DFT results

* Fe₂InTi₃ (P4/mmm, tetragonal): r²SCAN mean imaginary part of the interband dielectric function from 800 to 2500 nm 29
* AuMn₇N₂ (P4/mmm, tetragonal): r²SCAN mean imaginary part of the interband dielectric function from 800 to 2500 nm 18
* Rh3Sn2 (P-3m1): r²SCAN mean imaginary part of the interband dielectric function from 800 to 2500 nm 26
* B₂Be₃Mo₂ (C2/m, monoclinic): r²SCAN mean imaginary part of the interband dielectric function from 800 to 2500 nm 33
* AuBaGe₂ (Cmcm, orthorhombic): r²SCAN mean imaginary part of the interband dielectric function from 800 to 2500 nm 28
* Ga₃La₂Rh₄Sc (P-4m2, tetragonal): r²SCAN mean imaginary part of the interband dielectric function from 800 to 2500 nm 30
* La3Pd5 (Cmcm): r²SCAN mean imaginary part of the interband dielectric function from 800 to 2500 nm 34
* indium(III) telluride (P-3m1, trigonal): r2SCAN+rVV10 mean imaginary part of the interband dielectric function from 800 to 2500 nm 3.6